compound	space group	method	calculated band gap [eV]
Pt2CoLa6Br3	C2/m, no. 12	r2SCAN+rVV10	0.00